{"compound": "BaSr2Zr3O9", "space_group": "P4/mmm", "method": "mBEEF", "remark": "doubtful", "hole eff. mass (directional harmonic avg.) [mₑ]": 1.397}